## RhPt3 (P4/mmm)
r2SCAN results
absorptive part of the interband relative permittivity at 0.5 eV: 166
absorptive part of the interband relative permittivity at 0.75 eV: 101
absorptive part of the interband relative permittivity at 1 eV: 61
absorptive part of the interband relative permittivity at 1.25 eV: 42
absorptive part of the interband relative permittivity at 1.5 eV: 33
absorptive part of the interband relative permittivity at 2 eV: 24

## W2RuN (P-6m2)
MS-PBEl results
cell volume per atom: 12.5 Å^3/atom

## TlCuAsO4 (C2/c)
r2SCAN+U results
As 4s electron count per atom (filled states): 0.5
normalized first moment of the occupied As 4s projected density of states about the VBM: -8.91 eV
As 4p electron count per atom (filled states): 1.2
normalized first moment of the occupied As 4p projected density of states about the VBM: -5.10 eV
O 2p electron count per atom (filled states): 5.0
normalized first moment of the occupied O 2p projected density of states about the VBM: -3.01 eV

## Ni4Rh3Ir (C2/m)
r2SCAN results
plasma frequency ω_p: 6.23 eV
rms band velocity at the Fermi level: 4.10 ×10⁵ m/s
ρ_0 × λ: 6.04 ×10⁻¹⁶ Ω m²
ω_p,min: 5.83 eV
largest principal plasma frequency: 6.52 eV
product of bulk resistivity and mean free path (ρ_0λ) along the optimal axis: 5.62 ×10⁻¹⁶ Ω m²

## ScAuO2 (P6_3/mmc)
PBEsol results
cell volume per atom: 13.6 Å^3/atom

## MgHgTe2 (Pmn21)
r2SCAN+rVV10 results
energy offset between the first and second valence bands: 0.05 eV

## Rb2PdMoS4 (Fddd)
r2SCAN+rVV10 results
energy above hull (E_hull): 24 meV atom⁻¹
E_coh: 4.07 eV atom⁻¹
mass density: 3.88 g/cm^3

## AgNiSbS3 (P2_12_12_1), excess electron self-trapped as a small polaron
r2SCAN results
remark: no self-trapped carrier was found
energy gain upon self-trapping: 0.00 eV

## ordered LiSn0.5Ge0.5Se1.5S0.5 (Cm), (100) biaxial strain, ε = +1.6%
HSE06 results
calculated band gap: 2.23 eV

## Hf3Co8Zn (R3m)
r2SCAN results
ρ × λ (worst axis): 17.7 ×10⁻¹⁶ Ω m²
spin polarisation of the current: 58 %

## Ti2O(PO4)2 (C2/m)
r2SCAN results
band-gap shift per unit pressure: 19.3 meV/GPa
calculated dE_g/d ln V: -1.68 eV
calculated change in the smallest direct energy gap per unit volumetric strain: -0.21 eV
inverse volume compressibility: 87.1 GPa

## CsLa2Ti2NbO10 (P4mm)
r2SCAN results
net spin moment: 0.00 μB per atom

## Cs2U2W2O13 (P-1)
r2SCAN results
stiffness matrix element C11: 36.7 GPa
stiffness matrix element C12: 22.8 GPa
stiffness matrix element C13: 16.6 GPa
stiffness matrix element C22: 95.7 GPa
stiffness matrix element C23: 43.8 GPa
stiffness matrix element C33: 93.1 GPa

## CeB6 (Pm-3m)
HSEsol results
heat of formation: -0.58 eV atom⁻¹
experiment: formation enthalpy = -351.6 kJ/mol (298 K)

## AgZr2F11 (Ibam)
r2SCAN results
Ag 4d electron count per atom (filled states): 8.8
normalized first moment of the occupied Ag 4d projected density of states about the VBM: -3.08 eV
Zr 4d electron count per atom (filled states): 1.5
normalized first moment of the occupied Zr 4d projected density of states about the VBM: -2.74 eV
F 2p electron count per atom (filled states): 5.5
normalized first moment of the occupied F 2p projected density of states about the VBM: -1.76 eV

## Pb9(ClO4)2F16 (R-3)
r2SCAN+rVV10 results
O 2p electron count per atom (filled states): 4.7
normalized first moment of the occupied O 2p projected density of states about the VBM: -2.95 eV
F 2p electron count per atom (filled states): 5.6
normalized first moment of the occupied F 2p projected density of states about the VBM: -2.53 eV